formula  space group  method  result
Zr₄Sn₃HfN₂  Fmmm, #69  PBEsol  unit cell volume 757.8 Å³; number of atoms in the cell 40
Pt₂BaSi  Pmmn, #59  r2SCAN  unit cell volume (8 atoms) 183.9 Å³
ZnSrC₂O₆  R-3, #148  r2SCAN  unit cell volume (hexagonal axes) 346.7 Å³; number of atoms in the cell 30; volume per atom 11.56 Å³
In₃AsS₃  Cm, #8  r2SCAN  unit cell volume (14 atoms) 393.4 Å³
GeC  P3m1, #156  GFN1-xTB (tight binding)  unit cell volume (Z = 14) 347.9 Å³; volume per atom 12.42 Å³
ZrHf₂C₃  Immm, #71  PBE  unit cell volume (Z = 2) 152.8 Å³
Sc₄SiGeS₂  P2/m, #10  MACE-MPA-0 (machine-learned potential)  unit cell volume 153.4 Å³; number of formula units Z 1
Ru2B3C  Pmn21  PBE  unit cell volume (12 atoms) 106.8 Å³
Ag₅F₄Br  I4/m, #87  r2SCAN  unit cell volume (Z = 2) 328.2 Å³; volume per atom 16.41 Å³
Sr2Al3GaS4Se4  Pm  PET-OMat-S (machine-learned potential)  unit cell volume 364.5 Å³; number of atoms in the cell 14
AlBiSc₂O₆  P-6m2, #187  r2SCAN  unit cell volume 129.5 Å³; number of atoms in the cell 10
Cu₂Mg  Fd-3m, #227  PBE  unit cell volume 351.6 Å³; number of formula units Z 8; volume per atom 14.65 Å³
AgZr₂  I4/mmm, #139  MS2  unit cell volume 126.2 Å³; number of formula units Z 2
Mg₂AsP₇  P1, #1  r2SCAN  unit cell volume 202.0 Å³; number of formula units Z 1; volume per atom 20.20 Å³
Lu₂CaO₄  P2/m, #10  HSE06  unit cell volume 105.7 Å³; number of atoms in the cell 7
chalcopyrite InCuS₂  I-42d, #122  MACE-MPA-0 (machine-learned potential)  unit cell volume (Z = 4) 350.9 Å³; volume per atom 21.93 Å³
Ag₂GeS₃  Cmc2₁, #36  MACE-MPA-0+D3(BJ) (machine-learned potential)  unit cell volume (24 atoms) 527.9 Å³
ZrTaC2  P4/mmm  WC  unit cell volume 47.24 Å³; number of formula units Z 1
LaAg2Si2  I4/mmm  SOGGA11  unit cell volume (Z = 2) 206.1 Å³
Pb₂Sr  P-3m1, #164  optB86b-vdW  unit cell volume 103.4 Å³; number of atoms in the cell 3
Zr₂C  P-3m1, #164  LDA  unit cell volume (Z = 1) 49.21 Å³
Zn₂Cu₂Ni₃  C2/m, #12  r2SCAN  unit cell volume 159.9 Å³; number of atoms in the cell 14; volume per atom 11.42 Å³
InNi₄Y₂Si₃  P-4m2, #115  SevenNet-l3i5 (machine-learned potential)  unit cell volume (10 atoms) 158.6 Å³
Ta₃B₈  P6/mmm, #191  r2SCAN  unit cell volume (Z = 1) 105.4 Å³
Cd₄YSbSO₃  P4mm, #99  MACE-MPA-0 (machine-learned potential)  unit cell volume 200.5 Å³; number of atoms in the cell 10
MgCu2S2  P-3m1  r2SCAN  unit cell volume (5 atoms) 77.25 Å³
Lu7HfW11SbO48  P1  r2SCAN  unit cell volume 871.1 Å³; number of formula units Z 1; volume per atom 12.81 Å³
B5PN2Sb2  I-4m2  SCAN+rVV10  unit cell volume (20 atoms) 226.5 Å³; volume per atom 11.33 Å³
Ti₄C₃  R-3m, #166  PET-MAD-S 1.6 (machine-learned potential)  unit cell volume (hexagonal axes, 21 atoms) 266.5 Å³; volume per atom 12.69 Å³
Ba4SbTe2Br  I4/mmm  r2SCAN+rVV10  unit cell volume (16 atoms) 677.9 Å³
TiSi  Cmcm, #63  PBEsol  unit cell volume (8 atoms) 116.1 Å³
Cd₈S₆TeSe  Pm, #6  PBEsol  unit cell volume (16 atoms) 420.5 Å³